Computed values

When L10 NiCu is calculated with r2SCAN, the hull distance is 80 meV per atom, the cohesive energy (E_coh) is 4.19 eV/atom, the N(E_F) is 0.92 per eV per atom, the Sommerfeld constant without mass enhancement is 4.34 mJ/(mol K²) and the density ρ is 9.32 g/cc.